Calculated properties

CsAu₃Ga₂(101) [Pnma, orthorhombic] by r2SCAN => surface energy per unit area 0.50 J m-2
NpV₂PoO₈ [Cm, monoclinic] by r²SCAN+U => formation energy -2.38 eV atom⁻¹
garnet Li₃Nd₃W₂O₁₂ by r2SCAN => mean phonon frequency ⟨ω⟩ for Li atoms 462 cm⁻¹, mean phonon frequency ⟨ω⟩ for Nd atoms 139 cm⁻¹, mean phonon frequency ⟨ω⟩ for W atoms 182 cm⁻¹, mean phonon frequency ⟨ω⟩ for O atoms 442 cm⁻¹
HfTa14Nb [Cmmm] by r2SCAN => interband imaginary permittivity ε″ at 0.5 eV 66, interband imaginary permittivity ε″ at 0.75 eV 20, interband imaginary permittivity ε″ at 1 eV 12, interband imaginary permittivity ε″ at 1.25 eV 10, interband imaginary permittivity ε″ at 1.5 eV 8.6, interband imaginary permittivity ε″ at 2 eV 6.0